Simulation summary

At the r2SCAN level, the (110) surface of MgZrNi2Bi2 (I-42d) (ending in MgZrNi2Bi2 over MgZrNi2Bi2) shows a surface energy of 1.24 J/m².
According to r2SCAN, Rb₂K₃IO₆ (#12) has a ΔH_f of -1.35 eV per atom.
According to r2SCAN+SOC, the (010) surface of Mo2C (Pnnm) (7.8 Å film) has an electronic density of states near the Fermi level (within about 0.2 eV) of 0.774 states/eV per atom.
According to r2SCAN, La₆Al₂GeS₁₄ (#143) has a powder SHG coefficient of 3.02 pm/V, a maximum SHG coefficient d for parallel pump and harmonic polarizations of 4.33 pm/V and a Miller's ratio of 0.021 pm/V.
At the r2SCAN level, TaO(AsO₄) (#36) shows a ΔH_f of -2.23 eV per atom.
At the r2SCAN level, LaPtZn₂Ge (#44) shows a La 5d partial density of states at the Fermi level per eV per La atom of 0.96, a La 4f partial density of states at the Fermi level per eV per La atom of 0.084, a Pt 5d partial density of states at the Fermi level per eV per Pt atom of 0.29, a Zn 3d partial density of states at the Fermi level per eV per Zn atom of 0.014, a Ge 4s partial density of states at the Fermi level per eV per Ge atom of 0.045 and a Ge 4p partial density of states at the Fermi level per eV per Ge atom of 0.37.
According to PBEsol, Y₆Se₂S₃ (#2) (remark: doubtful: it relaxed to a cell whose proportions differ from the given one's by over 8%) has an electronic density of states near the Fermi level (within about 0.4 eV) of 0.589 states/eV per atom.
At the r2SCAN+rVV10 shifted to the HSE06 gap level, SiH₄Se (#38) shows a refractive index at 589 nm for light polarized along a of 2.03, a n_b(589 nm) of 1.70 and a refractive index n_c at 589 nm of 1.81.
At the LDA level, PbSn₃SeS₃ (#8) (remark: doubtful: it includes the strain energy of another functional's geometry) shows a mixing energy relative to PbSn₃S₄ and PbSn₃Se₄ in the Pm structure of 6.710 meV atom⁻¹.
According to r2SCAN with HSE06's shift, amorphous Te₀.₃₈As₀.₂₈Se₀.₂₄Sb₀.₁ (remark: a learned potential made the glass; this method failed a lab check: Tauc gap, between like materials) has a calculated optical band gap (Tauc) of 0.853 eV.
According to r2SCAN+rVV10, TbZnGe (P63/mmc) has a crystallographic density D_x of 8.27 g/cc, a decomposition energy ΔE_d (compound minus competing phases) of -72 meV atom⁻¹ and a DOS at the Fermi level of 0.17 per eV per atom.
At the r2SCAN level, HfSn₃O₈ (#65) (temperature: 300) shows a r2SCAN BTE lattice thermal conductivity along c at 300 K of 36.69 W/mK.
At the r2SCAN level, NbNiPt₅ (#123) shows an average interband contribution to Im(ε) in the 800–2500 nm range of 33.
According to PBEsol+DMFT, ThCr2Si2-type SmCo₂P₂ has a largest long-lived d-shell local moment in the paramagnetic state of 0.378 μB, a largest instantaneous d-electron local moment of 1.391 μB and a quasiparticle mass enhancement 1/Z of 1.713.
According to HSE06+D3, AgZn₂AlSe₄ (#82) has a ΔH_f of -0.75 eV per atom.
At the r2SCAN level, the (114) surface of Mg3Ag7In2 (I4/mmm) shows a surface energy of 0.92 J/m².